Computed values

At the PBEsol+DMFT level, LaCrC₂ (space group Amm2) (external pressure of 2 GPa) shows an electronic heat capacity coefficient γ of 17.508 mJ/(mol K²).
According to PBEsol+DMFT, a SrNiGe₂(001) slab (space group Cmcm) (4.2-Å-thick slab) has an electronic heat capacity coefficient γ of 8.940 mJ/(mol K²).